| Compound | Symmetry | Case | Functional | Remark | Result |
|---|---|---|---|---|---|
| Y2Ru3Cu | R-3m | +2.4% isotropic strain within the (0001) plane | PET-MAD-S 1.6 (machine-learned potential) | - | total energy per atom referenced to zero strain 15.52 meV/atom; average in-plane stress (tensile positive) 5.730 GPa |
| CdZnSe2 | P3m1 | -1.2% biaxial strain in the (0001) plane | Stillinger-Weber (force field) | - | total energy per atom referenced to zero strain 2.971 meV/atom; average in-plane stress (tensile positive) -1.596 GPa |
| Zn4SeSPo2 | I-4 | +3% strain along the [110] axis, no transverse cell relaxation | PBEsol+D3 | - | total energy per atom referenced to zero strain 6.269 meV/atom; longitudinal stress in uniaxial tension (+) or compression (−) 2.553 GPa |
| Sn2SeS3 | R-3m | +1.2% isotropic strain within the (0001) plane | SCAN+rVV10 | - | total energy per atom referenced to zero strain 2.154 meV/atom; average in-plane stress (tensile positive) 1.162 GPa |
| InP | - | -0.75% isotropic strain within the (110) plane | TM | - | total energy per atom referenced to zero strain 1.263 meV/atom; average in-plane stress (tensile positive) -1.034 GPa |
| RbBeCl3 | Cmc21 | [001] axis strained uniaxially by +1.6% | DFT-PBEsol | - | total energy per atom referenced to zero strain 0.657 meV/atom; longitudinal stress in uniaxial tension (+) or compression (−) 0.483 GPa |
| Pb3SnTe4 | C2/m | +1% isotropic strain within the (001) plane | DFT-PBEsol | - | total energy per atom referenced to zero strain 1.753 meV/atom; average in-plane stress (tensile positive) 0.856 GPa |
| Mg3MoN3 | Cmcm | -0.8% biaxial strain in the (001) plane | PET-OMAD-S (machine-learned potential) | doubtful: it relaxed to a cell whose proportions differ from the given one's by over 8% | total energy per atom referenced to zero strain -1.233 meV/atom; average in-plane stress (tensile positive) -2.033 GPa |